First-principles data

Formula  Symmetry  lab value  Functional  Result
2H-BaMnO3  P6_3/mmc  BaMnO3 (β, hexagonal, P63/mmc): density = 6.07 g/cm³ (pycnometry)  r2SCAN+U  distance to the convex hull 0.0 meV/atom; density 5.83 g/cm^3
TlCuGaF6  C2  -  DFT (r2SCAN)  distance to the convex hull 31 meV/atom; cohesive energy per atom 3.90 eV atom⁻¹; density 5.17 g/cm^3; E_form (SOC) -2.314 eV atom⁻¹
Cu5O2(AsO4)2  P-1  -  DFT (r2SCAN)  distance to the convex hull 15 meV/atom; cohesive energy per atom 4.14 eV atom⁻¹; density 5.32 g/cm^3
KEu(CO3)2  C2/c  -  DFT (r2SCAN)  distance to the convex hull 0.0 meV/atom; cohesive energy per atom 5.67 eV atom⁻¹; density 3.83 g/cm^3
AgCd2TeO6  P1  -  DFT (r2SCAN)  distance to the convex hull 49 meV/atom; cohesive energy per atom 3.43 eV atom⁻¹; density 7.07 g/cm^3; E_form (SOC) -0.994 eV atom⁻¹
Ag5BiS4  Pmmn  -  DFT (r2SCAN)  distance to the convex hull 60 meV/atom; cohesive energy per atom 2.99 eV atom⁻¹; density 6.71 g/cm^3; E_form (SOC) -0.113 eV atom⁻¹
InOAt  Pmmn  -  r2SCAN+rVV10  distance to the convex hull 62 meV/atom; density 7.50 g/cm^3; E_form (SOC) -1.141 eV atom⁻¹
MnPdO6 (manganese palladium oxide)  P1  -  r2SCAN+rVV10  distance to the convex hull 578 meV/atom; cohesive energy per atom 3.53 eV atom⁻¹; density 4.65 g/cm^3
NaSb3F10  P6_3  density = 4.23 g/cm³ (measured density)  DFT (r2SCAN)  distance to the convex hull 0.0 meV/atom; cohesive energy per atom 3.84 eV atom⁻¹; density 4.29 g/cm^3; E_form (SOC) -2.576 eV atom⁻¹
CsHgF6 (cesium mercury fluoride)  C2/m  -  DFT (r2SCAN)  distance to the convex hull 54 meV/atom; cohesive energy per atom 2.23 eV atom⁻¹; density 4.67 g/cm^3; E_form (SOC) -1.454 eV atom⁻¹
K2AuSbCl6  P1  -  r2SCAN+rVV10  distance to the convex hull 76 meV/atom; cohesive energy per atom 3.02 eV atom⁻¹; density 3.40 g/cm^3; E_form (SOC) -1.378 eV atom⁻¹
beta-Bi2Ti4O11  -  Bi2Ti4O11 (C2/c): density = 6.1 g/cm³ (single crystal, pycnometric)  DFT (r2SCAN)  distance to the convex hull 0.0 meV/atom; cohesive energy per atom 5.96 eV atom⁻¹; density 6.29 g/cm^3; E_form (SOC) -2.695 eV atom⁻¹
Ra2SiPo2S2  P2_1/m  -  r2SCAN+rVV10  distance to the convex hull 2 meV/atom; cohesive energy per atom 4.19 eV atom⁻¹; density 6.62 g/cm^3; E_form (SOC) -1.394 eV atom⁻¹
RbNaPoCl6  P312  -  r2SCAN+rVV10  distance to the convex hull 28 meV/atom; cohesive energy per atom 2.90 eV atom⁻¹; density 3.00 g/cm^3; E_form (SOC) -1.472 eV atom⁻¹
Sr3ScAl2O8 (strontium scandium aluminum oxide)  C2/c  -  DFT (r2SCAN)  distance to the convex hull 60 meV/atom; cohesive energy per atom 5.99 eV atom⁻¹; density 4.22 g/cm^3
PS2  P2_1  -  r2SCAN+rVV10  distance to the convex hull 98 meV/atom; cohesive energy per atom 3.35 eV atom⁻¹; density 2.37 g/cm^3
Li2AcReN4 (lithium actinium rhenium nitride)  Pmn2_1  -  DFT (r2SCAN)  distance to the convex hull 0.0 meV/atom; cohesive energy per atom 5.13 eV atom⁻¹; density 7.31 g/cm^3; E_form (SOC) -0.952 eV atom⁻¹
Li4PtRhO6  C2  -  DFT (r2SCAN)  distance to the convex hull 9 meV/atom; cohesive energy per atom 4.40 eV atom⁻¹; density 6.41 g/cm^3; E_form (SOC) -1.541 eV atom⁻¹
Cs2Ni3Se4 (cesium nickel selenide)  Fmmm  -  r2SCAN+rVV10  distance to the convex hull 0.0 meV/atom; cohesive energy per atom 3.79 eV atom⁻¹; density 5.38 g/cm^3
MnPaNpO6 (manganese protactinium neptunium oxide)  C2/c  -  r2SCAN+U  distance to the convex hull 237 meV/atom; density 7.82 g/cm^3; E_form (SOC) -3.155 eV atom⁻¹
CsV2O5 (cesium vanadium oxide)  P2_1/c  density = 3.87 g/cm³ (monoclinic)  r2SCAN+U  distance to the convex hull 0.0 meV/atom; density 3.79 g/cm^3
Ba3InCl3F6  P6_3/m  -  DFT (r2SCAN)  distance to the convex hull 0.0 meV/atom; cohesive energy per atom 4.77 eV atom⁻¹; density 4.69 g/cm^3
ordered CsSn0.25Ge0.75Cl3  Im-3m  -  r2SCAN+rVV10  distance to the convex hull 41 meV/atom; cohesive energy per atom 3.33 eV atom⁻¹; density 3.59 g/cm^3; E_form (SOC) -1.604 eV atom⁻¹
K2HgBrCl3  R-3m  -  r2SCAN+rVV10  distance to the convex hull 74 meV/atom; cohesive energy per atom 2.69 eV atom⁻¹; density 3.38 g/cm^3; E_form (SOC) -1.544 eV atom⁻¹